Calculated properties

| Compound | Space group | System | Method | Remark | Result |
|---|---|---|---|---|---|
| AuGeS | Pmn21 | T = 600 K | r2SCAN | metallic, and in good metals electrons carry most of the heat; the lattice part leaves out scattering by electrons, so may be too high | lattice heat conductivity 1.5 W/m·K; lattice thermal conductivity without isotope scattering 1.5 W/m·K; lattice thermal conductivity κL for 100 nm grains 1.3 W/m·K; lattice thermal diffusivity 0.75 mm²/s; CV/V 2.02 MJ/(m³ K); specific-heat-weighted anharmonic phonon linewidth in percent of frequency 5.1 |
| TiSe2O6 | P21/c | holes in the valence band | HSE06 + spin-orbit coupling | - | (S²σ/τ)_max at T = 300 K 23 ×10¹⁰ W/(m K² s); (S²σ/τ)_max at T = 600 K 38 ×10¹⁰ W/(m K² s); (S²σ/τ)_max at T = 900 K 42 ×10¹⁰ W/(m K² s) |
| InAgSeS | I212121 | - | r²SCAN+rVV10 | - | averaged Ag self-IFC 48 N/m; averaged In self-IFC 148 N/m; averaged Se self-IFC 123 N/m; averaged S self-IFC 129 N/m |
| C34H28N4 | C2/m | - | HSE06 | - | computed energy gap 1.6 eV |
| RuSi15C16(021) | Cm | - | r2SCAN | - | specific surface energy 2.6 J m⁻² |
| Nb6AlSn | Pm-3 | - | r2SCAN | - | number of electrons in occupied 4d states per Nb atom 4.3; centroid of the occupied Nb 4d PDOS (EF = 0) -1.79 eV; number of electrons in occupied 3p states per Al atom 2.2; centroid of the occupied Al 3p PDOS (EF = 0) -2.41 eV; number of electrons in occupied 5s states per Sn atom 1.2; centroid of the occupied Sn 5s PDOS (EF = 0) -8.43 eV |
| Hf4GeSi | I422 | - | r2SCAN | - | number of electrons in occupied 5d states per Hf atom 3.1; centroid of the occupied Hf 5d PDOS (EF = 0) -1.70 eV; number of electrons in occupied 4s states per Ge atom 1.2; centroid of the occupied Ge 4s PDOS (EF = 0) -9.29 eV; number of electrons in occupied 4p states per Ge atom 3.0; centroid of the occupied Ge 4p PDOS (EF = 0) -3.42 eV |
| Ca3Cs2F8 | C2/m | - | HSE06 | - | computed direct band gap 8.16 eV; computed band gap in the presence of spin-orbit coupling 8.05 eV |
| BiGd2O2 | I4/mmm | uniaxial [001] strain of -0.5% | PBEsol | - | frequency of the lowest Γ-point optical mode (negative values denote imaginary frequencies) 58.45 cm^-1 |
| 3C-SiC | F-43m | vanadium-on-Si substitution | r2SCAN | - | (+1/0) level relative to the valence band maximum 1.09 eV; (0/−1) level relative to the valence band maximum 1.85 eV |
| amorphous HfAl2O5 | - | interstitial Ag, mean over sites | HSE06 | this method failed its lab check; a learned potential made the glass | (0/−1) level relative to the valence band maximum 4.00 eV; (0/−1) level's depth below the conduction band minimum 1.73 eV; (+3/+1) level relative to the valence band maximum 0.71 eV; (+3/+1) level's depth below the conduction band minimum 5.02 eV; (+1/−1) level relative to the valence band maximum 4.40 eV; (+1/−1) level's depth below the conduction band minimum 1.33 eV |
| VTlK2Se4 | I-42m | uniaxial [001] strain of +1% | PBEsol | - | strain energy 0.501 meV/atom; applied uniaxial stress (σ > 0 for tension) 0.544 GPa |
| cubic ZrMnF6 | - | (001) biaxial strain, ε = +0.5% | r²SCAN+rVV10 | - | net magnetic moment μ 0.6 Bohr magnetons per atom |
| BeY4I5 | C2/m | - | r²SCAN+rVV10 | - | absorption cross section per unit volume of a small sphere in water from 400 to 700 nm 12 μm²/μm³; absorption cross section per unit volume of a small sphere in water from 700 to 1350 nm 9.7 μm²/μm³ |
| Mo2Cs3O6F3 | P63/mmc | - | r2SCAN | - | number of electrons in occupied 2p states per F atom 5.6; occupied F 2p band center relative to the valence band maximum -3.09 eV |
| NdAu2Al2 | P4/nmm | - | r2SCAN | - | closest Au–Al contact distance 2.50 Å; closest Nd–Al contact distance 3.35 Å |